Computed values

PET-OMAD-S (machine-learned potential) run on rock-salt ZnO (space group Fm-3m) finished: energy relative to the wurtzite structure = 111.2 meV/atom
WC run on zinc-blende ZnSe (space group F-43m) (remark: doubtful: it includes the strain energy of another functional's geometry) finished: energy relative to the wurtzite structure = -4.36 meV/atom
PET-MAD-S 1.6 (machine-learned potential) run on GaN (space group P6₃/mmc) finished: energy relative to the wurtzite structure = 618.0 meV/atom
PET-OMat-S (machine-learned potential) run on ZnTe finished: energy relative to the wurtzite structure = -1.69 meV/atom
CHGNet 0.3.0 (machine-learned potential) run on sphalerite-type CdSe finished: energy relative to the wurtzite structure = -0.14 meV/atom